When CoNi2Cu2 [P-3m1, #164] is calculated with AM05, the net spin moment is 0.5 μB/atom.

We ran DFT-r2SCAN on Mg2HfCo9 [R-3m, #166] and found that its average Bader volume of Mg is 5.5 Å3, its average Bader volume of Hf is 14.1 Å3 and its average Bader volume of Co is 14.5 Å3.

We ran r2SCAN+U on Cs3Hg2NiF9 [P-3m1, #164] and found that its per-atom electron population of the occupied F(2p) states is 5.8 and its VBM-referenced center of mass of the occupied F 2p partial DOS is -2.63 eV.

We ran DFT-r2SCAN on PbS2 [P4/nmm] (remark: without LO-TO splitting) and found that its ω_max(Γ) is 208 cm⁻¹.

We ran optB88-vdW on a (0001)-oriented RhZn2Ga surface [P63/mmc, #194] (film thickness 4.0 Å) (remark: doubtful) and found that its DOS within ~0.2 eV of EF is 0.549 states/eV per atom.

We ran DFT-HSE06 on Na2LuWO4(PO4) [Ibca, #73] and found that its calculated direct gap Eg^dir is 6.46 eV, its bandgap calculated with spin–orbit coupling (SOC) is 6.44 eV and its calculated SOC-corrected minimum direct gap is 6.44 eV.

When a nanosheet of ordered W0.6Mo0.4S1.4Se0.6 [Cm, #8] (1 monolayer) is calculated with HSE06+D3(BJ) (remark: doubtful), the VBM depth below vacuum is 5.8 eV.

When Sc2Pd4InSn [R-3m] is calculated with DFT-r2SCAN, the 11 component of the elastic stiffness tensor in Voigt notation is 208 GPa, the 12 component of the elastic stiffness tensor in Voigt notation is 106 GPa, the 13 component of the elastic stiffness tensor in Voigt notation is 90.9 GPa, the 33 component of the elastic stiffness tensor in Voigt notation is 223 GPa, the 44 component of the elastic stiffness tensor in Voigt notation is 35.8 GPa and the 14 component of the elastic stiffness tensor in Voigt notation is -21.1 GPa.

We ran DFT-HSE06 on a random alloy of Pt0.25Pd0.75S [P42/m] and found that its calculated direct gap Eg^dir is 1.20 eV and its calculated bowing parameter b of the energy gap is 0.21 eV.

We ran r2SCAN+rVV10 with HSE06 band edges on P_Si in Ag2MgSiTe4 [I-42m, #121] and found that its FWHM at room temperature of the luminescence from electron capture by a centre of charge +1 is 0.23 eV.

When YZrPd6 [P4/mmm] is calculated with DFT-r2SCAN, the EFG Vzz (Y) is 0.58 ×10²¹ V/m², the ηQ(Y) is 0.00, the EFG Vzz (Zr) is -0.63 ×10²¹ V/m², the ηQ(Zr) is 0.00, the Zr NQCC (absolute value) is 2.69 MHz and the highest pure quadrupole resonance frequency of zirconium is 0.808 MHz.

We ran DFT-r2SCAN on Nb2Ni3Zn [Fmmm, #69] and found that its Nb 4d partial density of states at the Fermi level per eV per Nb atom is 0.84, its Ni 3d partial density of states at the Fermi level per eV per Ni atom is 0.56 and its Zn 3d partial density of states at the Fermi level per eV per Zn atom is 0.011.